crystal; symmetry; theory; result
C8H18Cu2I2N2; P2_1/c; r²SCAN+rVV10; "EFG tensor eigenvalue Vzz for N -7.13 ×10²¹ V/m²; N quadrupolar asymmetry parameter ηQ 0.03; N quadrupolar coupling constant CQ (absolute value) 3.52 MHz; highest N NQR frequency 2.67 MHz; EFG tensor eigenvalue Vzz for Cu 10.4 ×10²¹ V/m²; Cu quadrupolar asymmetry parameter ηQ 0.69"
CuTiTe2; P2_1/m; r2SCAN; "EFG tensor eigenvalue Vzz for Cu 1.56 ×10²¹ V/m²; Cu quadrupolar asymmetry parameter ηQ 0.39; Cu quadrupolar coupling constant CQ (absolute value) 8.29 MHz; highest Cu NQR frequency 4.25 MHz; EFG tensor eigenvalue Vzz for Ti -3.03 ×10²¹ V/m²; Ti quadrupolar asymmetry parameter ηQ 0.35"